Calculated properties

With r²SCAN, we obtain for monoclinic Ca3Sn2Si4O14 (C2/c, no. 15) an E_form of -2.8 eV per atom. With r2SCAN+rVV10, we obtain for monoclinic CsYI4 (C2/c, no. 15) an E_form of -1.6 eV per atom. Calculations on orthorhombic Sc2CoNiZn2 (Pmna, no. 53) with PET-OMat-S (machine-learned potential) yield an E_form of -0.4 eV per atom. Calculations on monoclinic Rb2Sc2PaSe6 (C2/m, no. 12) with r2SCAN+rVV10 yield an E_form of -1.8 eV per atom. Calculations on hexagonal Y3AsTe3 (P63/m, no. 176) with r2SCAN+rVV10 yield an E_form of -1.6 eV per atom. Calculations on monoclinic Bi3SeS3 (P21/m, no. 11) with r2SCAN+rVV10 yield an E_form of -0.3 eV per atom. With BEEF-vdW, we obtain for rhombohedral CdGa4Bi4Se (R3m, no. 160) (remark: doubtful: it includes the strain energy of another functional's geometry) an E_form of -0.1 eV per atom. Calculations on orthorhombic Nb3B4 (Immm, no. 71) with GGA-PBEsol yield an E_form of -0.8 eV per atom. With r2SCAN+U+rVV10, we obtain for monoclinic V(NH3)3F3 (P21/c, no. 14) an E_form of -1.1 eV per atom. With r²SCAN, we obtain for La2Mn3IrSi4 (P-4m2) an E_form of -0.8 eV per atom. With r2SCAN+D3(BJ), we obtain for cubic RhAsS (P213, no. 198) an E_form of -0.8 eV per atom. With HSE, we obtain for orthorhombic Yb2Co3NiSi4 (C222, no. 21) (remark: doubtful: it includes the strain energy of another functional's geometry) an E_form of -0.5 eV per atom. Calculations on monoclinic Zn2Ga7Al2 (C2/m, no. 12) with r²SCAN yield an E_form of 0.1 eV per atom. Calculations on tetragonal EuOs2P2 (I4/mmm, no. 139) with r²SCAN yield an E_form of -0.8 eV per atom. With r²SCAN, we obtain for SmCoGe (Pnma) an E_form of -0.6 eV per atom. Calculations on triclinic C16H14Cl2N2 (P-1, no. 2) with r2SCAN+rVV10 yield an E_form of 0.0 eV per atom.